First-principles data

crystal & space group & method & result \\
\hline
aluminate sodalite Sr$_{4}$Al$_{6}$O$_{12}$Se & - & HSE06 & unit-cell volume 808.7 Å³; number of formula units Z 2 \\
trigonal LiCd$_{2}$BrCl$_{4}$ & P3m1 & r2SCAN+D4 & unit-cell volume 198.7 Å³; number of atoms in the cell 8 \\
trigonal SrIn$_{2}$Ge$_{6}$As$_{2}$ & P-3m1 & r2SCAN & unit-cell volume (Z = 1) 278.6 Å³ \\
tetragonal ScZrO & P4/nmm & optB86b-vdW & unit-cell volume (Z = 2) 90.31 Å³ \\
tetragonal scandium fluoride & I-4 & r2SCAN & unit-cell volume (32 atoms) 325.8 Å³ \\
orthorhombic Si$_{2}$GeSn & Pmm2 & LDA & unit-cell volume 93.45 Å³; number of formula units Z 1 \\
triclinic C$_{4}$H$_{8}$AsOPS$_{2}$ & P-1 & r2SCAN+rVV10 & unit-cell volume 381.8 Å³; number of formula units Z 2 \\
B2 TiPt & Pm-3m & EAM (force field) & unit-cell volume (2 atoms) 33.33 Å³ \\
LiBaBr3 & Pnma & HSEsol & unit-cell volume 551.2 Å³; number of atoms in the cell 20; volume per atom 27.56 Å³ \\
orthorhombic Hg$_{5}$STe$_{4}$ & Imm2 & PBEsol & unit-cell volume 649.0 Å³; number of formula units Z 2 \\
hexagonal rhodium aluminide & P6$_{3}$/mmc & LDA & unit-cell volume (4 atoms) 53.86 Å³; volume per atom 13.47 Å³ \\
monoclinic W$_{2}$Mo$_{2}$NbCrC$_{6}$ & Cm & r2SCAN & unit-cell volume 246.3 Å³; number of atoms in the cell 24; volume per atom 10.26 Å³ \\
triclinic PtTeSe$_{4}$ & P-1 & r2SCAN+rVV10 & unit-cell volume 148.2 Å³; number of formula units Z 1; volume per atom 24.70 Å³ \\
tetragonal SbAl$_{4}$N$_{2}$As$_{3}$ & I-4m2 & MS-PBEl & unit-cell volume (Z = 2) 358.6 Å³; volume per atom 17.93 Å³ \\
SiTe2 & Ibam & r2SCAN+D3(BJ) & unit-cell volume (12 atoms) 416.5 Å³ \\
BaHgCdSb2 & Pnma & r2SCAN & unit-cell volume (Z = 4) 640.2 Å³ \\